WPd2Pt3 [P2/m]
functional: r2SCAN
energy above hull: 46 meV/atom
cohesive energy: 5.71 eV/atom
states at Fermi level: 0.75 per eV per atom
unenhanced Sommerfeld coefficient: 10.56 mJ/(mol K²)
density: 17.96 g/cm³
formation energy with spin-orbit coupling: -0.163 eV/atom

Mg6InGa2 [Immm]
functional: r2SCAN
energy above hull: 40 meV/atom
cohesive energy: 2.15 eV/atom
states at Fermi level: 0.35 per eV per atom
unenhanced Sommerfeld coefficient: 7.56 mJ/(mol K²)
density: 3.45 g/cm³

Ag2Au [Cm]
functional: r2SCAN
energy above hull: 20 meV/atom
cohesive energy: 3.10 eV/atom
states at Fermi level: 0.26 per eV per atom
unenhanced Sommerfeld coefficient: 1.83 mJ/(mol K²)
density: 13.13 g/cm³
formation energy with spin-orbit coupling: -0.044 eV/atom

Pd8Ga2Al [Immm]
functional: r2SCAN
energy above hull: 32 meV/atom
cohesive energy: 4.39 eV/atom
states at Fermi level: 0.31 per eV per atom
unenhanced Sommerfeld coefficient: 7.9 mJ/(mol K²)
density: 10.29 g/cm³